compound & space group & case & method & remark & result \\
\hline
CeTcMnSi2 & I-4m2 & - & r2SCAN & - & interband ε2 at 3 eV 11; interband ε2 at 5 eV 7.9 \\
BaTiO3(110) [P4mm] covered by YGe(001) [Cmcm], coincidence cell 4 & - & - & r²SCAN+rVV10 with HSE06 band edges & this method failed a lab check: a barrier's change between two metals on one substrate & electron Schottky barrier 0.0166 eV; hole Schottky barrier 3.27 eV \\
PdGeF6 & R-3 & at 300 K & r2SCAN & - & cutoff frequency for 50% of the phonon heat transport in 100 nm grains 58 cm-1; cutoff frequency for 90% of the phonon heat transport in 100 nm grains 132 cm-1 \\
chalcopyrite CuGaTe2 & I-42d & Cu vacancy & r²SCAN+rVV10 with HSE06 band edges & - & (0/-1) acceptor level above the valence band 0.03 eV \\
Ni14ZnSn & P4/mmm & - & r2SCAN & - & plasma frequency 4.40 eV; square root of the mean-square Fermi velocity 2.82 ×10⁵ m/s; resistivity–mean free path product (ρλ) 10.3 ×10⁻¹⁶ Ω m²; lowest free-carrier plasma energy 3.95 eV; ωp,max 4.61 eV; ρλ along the most favorable axis 9.60 ×10⁻¹⁶ Ω m² \\
InSb/InAs1−xSbx (x = 0.75) heterojunction, pseudomorphic on InAs0.25Sb0.75(001) & - & - & HSE06 + spin-orbit coupling & a layer has next to no gap & conduction band step from InSb to InAs0.25Sb0.75 -0.317 eV; valence band step from InAs0.25Sb0.75 to InSb 0.160 eV; theoretical band gap Eg of InSb 0.106 eV; theoretical band gap Eg of InAs0.25Sb0.75 -0.0507 eV \\
TaCrAlC & P63mc & - & r2SCAN & - & electric field gradient Vzz at Ta 13.9 ×10²¹ V/m²; η of the EFG at Ta 0.15; magnitude of CQ(Ta) 1065 MHz; highest-frequency Ta NQR line 228 MHz; electric field gradient Vzz at Cr 1.71 ×10²¹ V/m²; η of the EFG at Cr 0.15 \\
Y6Pd16Al7 & Fm-3m & - & r2SCAN & - & elastic stiffness constant C11 197 GPa; elastic stiffness constant C12 85.2 GPa; elastic stiffness constant C44 45.4 GPa \\